Simulation summary

At the r²SCAN level, Ga12 La2 Rh1 (space group P4/nbm) shows an energy above hull of 3 meV/atom, a cohesive energy of 3.68 eV/atom, a states at Fermi level of 0.18 per eV per atom, an unenhanced Sommerfeld coefficient of 6.5 mJ/(mol K²) and a density of 6.93 g/cm³.

According to r2SCAN+rVV10, Bi2 O1 Sr3 (space group Pbam) has an energy above hull of 74 meV/atom, a cohesive energy of 3.93 eV/atom, a states at Fermi level of 0.05 per eV per atom, an unenhanced Sommerfeld coefficient of 0.72 mJ/(mol K²), a density of 6.35 g/cm³ and a formation energy with spin-orbit coupling of -1.621 eV/atom.